DFT results

Lu2S3 (R-3m), under biaxial strain of +2% in the (0001) plane | r2SCAN+D3(BJ) | hole effective mass m_h* harmonically averaged over directions: 0.837 m_0 | energy relative to the unstrained structure: 7.229 meV/atom | average in-plane normal stress (+ tensile, − compressive): 2.497 GPa
ordered Ga0.6Al0.4P0.8As0.2 (R3m) | PBEsol | hole effective mass m_h* harmonically averaged over directions: 0.269 m_0 | shear modulus (VRH average): 48.05 GPa | modulus of elasticity (Hill average): 120.7 GPa | elastic constant C11: 155.0 GPa | elastic constant C12: 50.23 GPa
RbYO2 (R-3m), strained +1.12% in shear between [11-20] and [1-100] | LDA (remark: doubtful) | hole effective mass m_h* harmonically averaged over directions: 0.983 m_0
GeSi13 (Cm), at 0.5 GPa | LDA | hole effective mass m_h* harmonically averaged over directions: 0.217 m_0
MgGaAlSe2STe (P1) | PBEsol+D3 (remark: doubtful) | hole effective mass m_h* harmonically averaged over directions: 0.421 m_0
BeHg2Se3 (Cmc2_1) | r2SCAN | hole effective mass m_h* harmonically averaged over directions: 0.206 m_0 | maximum phonon frequency at Γ (simulation cell): 471.1 1/cm
Cu2CdSiS2Te2 (Fmm2) | LDA (remark: doubtful: the gap is so narrow that the bands may be inverted) | hole effective mass m_h* harmonically averaged over directions: 0.429 m_0
BaSrI2Br2 (Pmn21) | r2SCAN | hole effective mass m_h* harmonically averaged over directions: 0.921 m_0 | maximum phonon frequency at Γ (simulation cell): 129.1 1/cm | alloy formation enthalpy from the Pnma parent compounds BaIBr and SrIBr: 5.633 meV/atom
KRbHgTe (F-43m) | r2SCAN | hole effective mass m_h* harmonically averaged over directions: 0.663 m_0 | 50th-percentile optical transition energy: 3.427 eV
Y3AlSb4 (R3m) | BLYP | hole effective mass m_h* harmonically averaged over directions: 0.237 m_0
LiLaSe2 (P-3m1) | r2SCAN | hole effective mass m_h* harmonically averaged over directions: 0.633 m_0
SnSi4O9 (C2) | r2SCAN+rVV10 (remark: doubtful) | hole effective mass m_h* harmonically averaged over directions: 2.787 m_0
CSe2 (P4_2/mnm), strained +0.75% in shear between [110] and [001] | rVV10 (remark: doubtful) | hole effective mass m_h* harmonically averaged over directions: 0.949 m_0
ordered In0.2Al0.8Sb (Imm2) | LDA | hole effective mass m_h* harmonically averaged over directions: 0.176 m_0
Fr2CaZnI6 (P-3m1) | PBEsol | hole effective mass m_h* harmonically averaged over directions: 0.915 m_0 | shear modulus (VRH average): 3.06 GPa | modulus of elasticity (Hill average): 8.44 GPa | elastic constant C11: 22.85 GPa | elastic constant C12: 8.85 GPa
Ba3ZrTi2O9 (Amm2), -1% biaxial strain in the (001) plane | PBEsol (remark: doubtful) | hole effective mass m_h* harmonically averaged over directions: 1.239 m_0